First-principles data

Calculations on orthorhombic VCrMnO4 (Imma) with r²SCAN+U yield a unit cell volume (Z = 4) of 306.3 Å³.
Calculations on cubic CoRhCr2 (Fm-3m) with DFT (PBEsol) yield a unit cell volume (Z = 4) of 195.5 Å³.
Calculations on orthorhombic ordered Sn0.5Si0.5O2 (Cmmm) with DFT (PBEsol) yield a unit cell volume of 119.5 Å³ and a number of atoms in the cell of 12.
Calculations on monoclinic Nb3Se5Cl7 (P2_1/m) with optB88-vdW yield a unit cell volume (30 atoms) of 753.6 Å³ and a volume per atom of 25.12 Å³.